First-principles data

formula	space group	method	remark	result
Ti2SiGe	Pmmm	PET-MAD-S 1.6 (machine-learned potential)	-	volume of the conventional unit cell (4 atoms) 60.66 Å³
GdNi₁₂B₆	R3̄m	DFT-r2SCAN	-	volume of the conventional unit cell (hexagonal axes) 564.3 Å³; number of formula units Z 3; volume per atom 9.900 Å³
ScAl₃Ir₄	Im3̄m	DFT-PBEsol	-	volume of the conventional unit cell (16 atoms) 224.7 Å³
La₃P₂Te	Immm	AM05	-	volume of the conventional unit cell 343.8 Å³; number of formula units Z 2
RbAc6P5Te2	R-3m	DFT-r2SCAN	-	volume of the conventional unit cell (hexagonal axes) 1447 Å³; number of atoms in the cell 42
PtHg	P4/mmm	PET-OMat-S (machine-learned potential)	-	volume of the conventional unit cell (2 atoms) 36.31 Å³
TiVMo₂O₆	R3	r2SCAN+D3(BJ)-ATM	doubtful	volume of the conventional unit cell (hexagonal axes) 320.0 Å³; number of atoms in the cell 30
CeNi₄Si	Cmmm	DFT-r2SCAN	-	volume of the conventional unit cell 162.2 Å³; number of formula units Z 2
Cu2Au2Ag	C2/c	EAM (force field)	-	volume of the conventional unit cell (Z = 4) 301.7 Å³
In2BAsSb2	Pm	DFT-r2SCAN	-	volume of the conventional unit cell 322.8 Å³; number of atoms in the cell 12
CaLa₂O₄	Cmcm	DFT-PBEsol	-	volume of the conventional unit cell 454.5 Å³; number of formula units Z 4
HZO	I4̄m2	DFT-PBEsol	-	volume of the conventional unit cell (12 atoms) 168.7 Å³; volume per atom 14.06 Å³